{"compound": "Ba₂Ca₃SrTe₆", "space_group": "C2/m", "method": "DFT-HSE06", "calculated smallest direct gap [eV]": 2.39, "calculated band gap including spin-orbit coupling [eV]": 1.92, "calculated smallest direct gap including spin–orbit coupling (SOC) [eV]": 2.12}
{"compound": "Sr(BF4)3", "space_group": "P63/m", "method": "DFT-r2SCAN", "vibrational Helmholtz free energy at 50 K [meV/atom]": 72, "vibrational Helmholtz free energy at 100 K [meV/atom]": 68, "vibrational Helmholtz free energy at 200 K [meV/atom]": 52, "vibrational Helmholtz free energy at 298 K [meV/atom]": 29, "vibrational Helmholtz free energy at 600 K [meV/atom]": -75, "vibrational Helmholtz free energy at 1000 K [meV/atom]": -267}
{"compound": "Ag₂Mg₃Pd", "space_group": "P4/mmm", "method": "DFT-r2SCAN", "number of 4d electrons per palladium atom in filled states": 9.7, "palladium 4d band centre (filled states only, Fermi level at zero) [eV]": -3.13, "number of 4d electrons per silver atom in filled states": 9.9, "silver 4d band centre (filled states only, Fermi level at zero) [eV]": -5.36}
{"compound": "Bi₂Se₃", "space_group": "C2/m", "system": "N substituting for Se (N_Se), site 4i at 0.17 0 0.14, in the growth that favours it most", "method": "r2SCAN+rVV10 with HSE06 band edges", "formation energy ΔE_f with the Fermi level at the center of the bandgap [eV]": 3.05}
{"compound": "Cu₂Ni₃Ti₂", "space_group": "C2/m", "method": "DFT-r2SCAN", "average volume of titanium atoms by Bader partitioning [Å³]": 9.4, "average volume of nickel atoms by Bader partitioning [Å³]": 12.8, "average volume of copper atoms by Bader partitioning [Å³]": 13.8}
{"compound": "MnGa", "space_group": "Cmcm", "method": "DFT-r2SCAN", "lowest Γ-point phonon frequency excluding acoustic modes (imaginary reported as negative) [cm⁻¹]": 78.52}
{"compound": "LaOPTi", "space_group": "P4/nmm", "method": "DFT-r2SCAN", "shear modulus of elasticity [GPa]": 42.6, "elastic modulus (E) [GPa]": 110, "Poisson's ratio": 0.29, "calculated density [g cm⁻³]": 5.14, "B [GPa]": 87.9, "universal anisotropic index": 0.28}
{"compound": "WN", "space_group": "Cm", "system": "(20-1) surface, ending in N over N and W", "method": "DFT-r2SCAN", "WF [eV]": 5.7, "measured": "WN (phase not stated): work function = 5 eV (capacitor top electrode material)"}
{"compound": "Ca3ZnO4", "space_group": "Cmmm", "system": "electrons", "method": "r2SCAN+SOC", "thermoelectric power at 600 K and a carrier density of 1e+18 cm⁻³ [uV/K]": -456, "thermoelectric power at 600 K and a carrier density of 1e+19 cm⁻³ [uV/K]": -262, "thermoelectric power at 600 K and a carrier density of 1e+20 cm⁻³ [uV/K]": -99}
{"compound": "ScSbSe3", "space_group": "Pnma", "method": "HSE06+D3", "formation energy [eV atom⁻¹]": -1.1}
{"compound": "LiO₁₃V₆", "space_group": "C2/m", "method": "DFT-r2SCAN", "Curie point temperature [K]": 242, "T_MF [K]": 521, "Weiss constant θ [K]": 432, "total magnon bandwidth W_mag [meV]": 959}
{"compound": "Tl (0001)/BaO (001) interface", "method": "r2SCAN+rVV10", "interfacial separation [Å]": 3.18}
{"compound": "Cl₅MgRbZn", "space_group": "C2/c", "method": "r2SCAN+rVV10", "electric field gradient V_zz at Rb [×10²¹ V/m²]": 4.22, "electric field gradient asymmetry η at the rubidium nucleus": 0.17, "magnitude of e²qQ/h at the Rb site [MHz]": 13.6, "highest-frequency Rb NQR line [MHz]": 6.85, "electric field gradient V_zz at Mg [×10²¹ V/m²]": -1.65, "electric field gradient asymmetry η at the magnesium nucleus": 0.62}
{"compound": "melilite-type Be₂Ho₂O₇Si", "system": "free holes", "method": "r2SCAN+SOC", "remark": "The holes are so heavy that they may hop rather than move in bands, which the calculation assumes", "maximum power factor per unit relaxation time (PF/τ) at 300 K [×10¹⁰ W/(m K² s)]": 12, "maximum power factor per unit relaxation time (PF/τ) at 600 K [×10¹⁰ W/(m K² s)]": 14, "maximum power factor per unit relaxation time (PF/τ) at 900 K [×10¹⁰ W/(m K² s)]": 14}
{"compound": "amorphous 64.5TiO₂·29Bi₂O₃·6.5GeO₂", "method": "r2SCAN+rVV10", "remark": "a learned potential made the glass", "harmonic c_V at 100 K [J g⁻¹ K⁻¹]": 0.162, "harmonic c_V at 150 K [J g⁻¹ K⁻¹]": 0.233, "harmonic c_V at 200 K [J g⁻¹ K⁻¹]": 0.288, "harmonic c_V at 250 K [J g⁻¹ K⁻¹]": 0.329, "harmonic c_V at 300 K [J g⁻¹ K⁻¹]": 0.358, "harmonic c_V at 400 K [J g⁻¹ K⁻¹]": 0.395}
{"compound": "SrCaNi2P2", "space_group": "P-3m1", "method": "DFT-r2SCAN", "bulk modulus B [GPa]": 90}